Calculated properties

| Compound | Theory | Remark | Result |
|---|---|---|---|
| glassy Hf0.57Si0.35Mg0.08O1.92 | r²SCAN+rVV10 | a learned potential made the glass | harmonic heat capacity at 100 K 0.141 J/(g K); harmonic heat capacity at 150 K 0.213 J/(g K); harmonic heat capacity at 200 K 0.271 J/(g K); harmonic heat capacity at 250 K 0.316 J/(g K); harmonic heat capacity at 300 K 0.352 J/(g K); harmonic heat capacity at 400 K 0.401 J/(g K) |
| glassy Al0.44Ti0.33Si0.17La0.06O1.75 | r²SCAN+rVV10 | a learned potential made the glass | harmonic heat capacity at 500 K 0.839 J/(g K); harmonic heat capacity at 600 K 0.881 J/(g K) |
| glassy Te0.29As0.24Sb0.24Se0.23 | r²SCAN+rVV10 | a learned potential made the glass | harmonic heat capacity at 100 K 0.190 J/(g K); harmonic heat capacity at 150 K 0.215 J/(g K); harmonic heat capacity at 200 K 0.227 J/(g K); harmonic heat capacity at 250 K 0.232 J/(g K); harmonic heat capacity at 300 K 0.236 J/(g K); harmonic heat capacity at 400 K 0.239 J/(g K) |
| melt-quenched amorphous Co0.59B0.26Y0.15 | r2SCAN | a learned potential made the glass | harmonic heat capacity at 100 K 0.225 J/(g K); harmonic heat capacity at 150 K 0.307 J/(g K); harmonic heat capacity at 200 K 0.359 J/(g K); harmonic heat capacity at 250 K 0.392 J/(g K); harmonic heat capacity at 300 K 0.415 J/(g K); harmonic heat capacity at 400 K 0.443 J/(g K) |
| amorphous Ge36As16Te31Se17 | r²SCAN+rVV10 | a learned potential made the glass | harmonic heat capacity at 500 K 0.269 J/(g K); harmonic heat capacity at 600 K 0.271 J/(g K) |
| glassy Hf0.51Al0.34Si0.15O1.83 | r²SCAN+rVV10 | a learned potential made the glass | harmonic heat capacity at 100 K 0.137 J/(g K); harmonic heat capacity at 150 K 0.214 J/(g K); harmonic heat capacity at 200 K 0.278 J/(g K); harmonic heat capacity at 250 K 0.328 J/(g K); harmonic heat capacity at 300 K 0.367 J/(g K); harmonic heat capacity at 400 K 0.420 J/(g K) |
| glassy silicon-boron-carbon-hydrogen (25 at.% Si, 58 at.% B, 8 at.% C and 9 at.% H, ρ = 1.872 g/cm³) | r²SCAN+rVV10 | a learned potential made the glass | harmonic heat capacity at 500 K 1.33 J/(g K); harmonic heat capacity at 600 K 1.43 J/(g K) |
| glassy zirconium hafnium oxide (Hf/(Zr+Hf) = 0.1) | r²SCAN+rVV10 | a learned potential made the glass | harmonic heat capacity at 100 K 0.164 J/(g K); harmonic heat capacity at 150 K 0.260 J/(g K); harmonic heat capacity at 200 K 0.335 J/(g K); harmonic heat capacity at 250 K 0.390 J/(g K); harmonic heat capacity at 300 K 0.430 J/(g K); harmonic heat capacity at 400 K 0.480 J/(g K) |
| melt-quenched amorphous Zr0.5Ti0.31Al0.19 | r2SCAN | a learned potential made the glass | harmonic heat capacity at 100 K 0.236 J/(g K); harmonic heat capacity at 150 K 0.299 J/(g K); harmonic heat capacity at 200 K 0.330 J/(g K); harmonic heat capacity at 250 K 0.346 J/(g K); harmonic heat capacity at 300 K 0.356 J/(g K); harmonic heat capacity at 400 K 0.366 J/(g K) |
| glassy carbon-hydrogen (56 at.% C and 44 at.% H, ρ = 2.476 g/cm³) | r²SCAN+rVV10 | a learned potential made the glass; the glass is under strong stress | harmonic heat capacity at 100 K 0.0992 J/(g K); harmonic heat capacity at 150 K 0.236 J/(g K); harmonic heat capacity at 200 K 0.404 J/(g K); harmonic heat capacity at 250 K 0.595 J/(g K); harmonic heat capacity at 300 K 0.799 J/(g K); harmonic heat capacity at 400 K 1.21 J/(g K) |